Calculated properties

r2SCAN run on NbGeO4 (I-4, no. 82) (remark: doubtful: two programs disagree under PBEsol) finished: mean nearest-neighbor separation = 1.831 Å, average distance from the Nb site to its 4 nearest neighbors = 1.883 Å
HSE06 run on Ca2ScTaO6 (Fm-3m), on the lattice of Ca2ScBiO6 finished: mean nearest-neighbor separation = 2.174 Å, average distance from the Ta site to its 6 nearest neighbors = 1.984 Å
r2SCAN run on PdTa (P4/mmm, no. 123), (110)-oriented surface, 9.8 Å slab finished: mean nearest-neighbor separation = 2.748 Å, extent of the slab's atomic coordinates along the surface normal = 7.783 Å, smallest interatomic separation = 2.720 Å
HSE06 run on TlY2CsS4 (P-6m2, no. 187), fixed CsY2TlSe4 cell finished: mean nearest-neighbor separation = 3.005 Å, average distance from the S site to its 3 nearest neighbors = 2.828 Å
r2SCAN run on Pd2PtHf (Cmcm, no. 63), (001)-oriented surface, 9.2 Å slab finished: mean nearest-neighbor separation = 2.710 Å, extent of the slab's atomic coordinates along the surface normal = 6.956 Å, smallest interatomic separation = 2.672 Å
PBEsol run on MgSn5S4Te2 (P3m1, no. 156), fixed Cd5MgS4Te2 cell finished: mean nearest-neighbor separation = 2.658 Å, average distance from the Sn site to its 4 nearest neighbors = 2.783 Å
PBEsol run on tetragonal Fe2B (I4/mcm), (101) surface, 6.4 Å film finished: mean nearest-neighbor separation = 2.056 Å, extent of the slab's atomic coordinates along the surface normal = 5.246 Å, smallest interatomic separation = 1.968 Å
PBEsol run on Ga2Sr3As4 (C2/m, no. 12), fixed Sr3In2As4 cell finished: mean nearest-neighbor separation = 2.682 Å, average distance from the Ga site to its 4 nearest neighbors = 2.574 Å
r2SCAN run on Rh3Nb (Pm-3m, no. 221), (111)-oriented surface, 11.1 Å slab finished: mean nearest-neighbor separation = 2.643 Å, extent of the slab's atomic coordinates along the surface normal = 8.834 Å, smallest interatomic separation = 2.615 Å
r2SCAN run on lacunar spinel GaV4S8 (F-43m, no. 216), under biaxial strain of +1.5% in the (001) plane, other dimensions fixed finished: mean nearest-neighbor separation = 2.278 Å, shortest center-to-vertex distance in the Ga coordination polyhedron = 2.294 Å, longest Ga bond length in the first coordination shell = 2.294 Å
HSE06 run on Cs2TlAs (Amm2), (010) surface, 8.4 Å film finished: mean nearest-neighbor separation = 3.176 Å, extent of the slab's atomic coordinates along the surface normal = 6.477 Å, smallest interatomic separation = 2.769 Å
r2SCAN run on Hg3CdGe2Si2P8 (C2, no. 5), fixed CdHg3Sn2Si2P8 cell finished: mean nearest-neighbor separation = 2.354 Å, average distance from the Ge site to its 4 nearest neighbors = 2.471 Å